Computed values

Calculations on TaNb3Ni4 intermetallic in I4mm, tetragonal with MACE-MPA-0 (machine-learned potential) yield a cell volume V of 232.4 Å³ and a number of formula units Z of 2.
Calculations on CaPu2F11 (calcium plutonium fluoride) in Ibam, orthorhombic with r²SCAN+U yield a cell volume V of 931.8 Å³, a number of formula units Z of 4 and a volume per atom of 16.64 Å³.
With r2SCAN meta-GGA, we obtain for WGe2 in I4/mmm a unit cell volume (6 atoms) of 90.34 Å³.
With DFT (PBE), we obtain for LaPdTe (lanthanum palladium telluride) in P63/mmc, hexagonal a unit cell volume (Z = 2) of 154.1 Å³ and a volume per atom of 25.69 Å³.
With r2SCAN meta-GGA, we obtain for Zn3Hg3SeTe5 in Pmm2 a unit cell volume of 370.0 Å³ and a number of atoms in the cell of 12.
With DFT (PBEsol), we obtain for Y2PtTe in R-3m a cell volume V (hexagonal axes) of 313.0 Å³ and a number of atoms in the cell of 12.
Calculations on LuCo2Ge2 (lutetium cobalt germanide) in I4/mmm, tetragonal with DFT (PBEsol) yield a unit cell volume (10 atoms) of 148.2 Å³.
With r2SCAN meta-GGA, we obtain for HfNb2CN2 in P-3m1, trigonal a unit cell volume of 68.48 Å³ and a number of formula units Z of 1.